First-principles data

We ran vdW-DF-cx on Zn5S3SeTe [C222] and found that its conventional cell volume is 891.3 Å³, its number of formula units Z is 4 and its volume per atom is 22.28 Å³.

When Ba2SnAs2 [Cmc2_1] is calculated with MACE-MPA-0 (machine-learned potential), the conventional cell volume is 677.0 Å³ and the number of atoms in the cell is 20.

When HgAl2SeTe3 [P1] is calculated with HSE06 hybrid DFT, the conventional cell volume is 218.6 Å³ and the number of atoms in the cell is 7.

We ran r2SCAN+rVV10 on CaBe(CO3)2 [C2] and found that its conventional cell volume (20 atoms) is 202.2 Å³ and its volume per atom is 10.11 Å³.

We ran r2SCAN+D3(BJ)-ATM on SrSnF6 [P312] and found that its conventional cell volume (8 atoms) is 134.5 Å³ and its volume per atom is 16.81 Å³.

We ran SevenNet-0 (machine-learned potential) on Cs4AuH3 [Fmmm] and found that its conventional cell volume (64 atoms) is 2437 Å³.

When hexagonal silver nickelate [P6_3/mmc] is calculated with r2SCAN+rVV10, the conventional cell volume (Z = 2) is 89.44 Å³ and the volume per atom is 11.18 Å³.

We ran GGA-PBEsol on ZrAu [P4/nmm] and found that its conventional cell volume is 77.33 Å³ and its number of formula units Z is 2.